DFT results

compound & symmetry & functional & result \\
\hline
CsRbNa₂S₂ & P4mm, #99 & DFT-LDA & unit cell volume 161.7 Å³; number of atoms in the cell 6 \\
tetragonal rutile vanadium(IV) oxide & - & PET-OMAD-S (machine-learned potential) & unit cell volume (6 atoms) 56.99 Å³ \\